{"formula": "BaSrMnO4", "sg": "I4mm", "xc": "r2SCAN+U", "largest phonon frequency in the Brillouin zone [1/cm]": 708, "frequency of the highest longitudinal optical (LO) mode at the Γ point [1/cm]": 603, "phonon band centre [1/cm]": 293, "first-moment Debye temperature [K]": 563, "width of the largest phonon bandgap [1/cm]": 55, "E_ZPE [meV/atom]": 54.6}
{"formula": "Li2PtH6", "sg": "Fm-3m", "xc": "r2SCAN", "largest phonon frequency in the Brillouin zone [1/cm]": 2213, "phonon band centre [1/cm]": 819, "first-moment Debye temperature [K]": 1571, "width of the largest phonon bandgap [1/cm]": 926, "E_ZPE [meV/atom]": 152.3, "constant-volume specific heat (Cv, 298 K) [J g⁻¹ K⁻¹]": 0.533}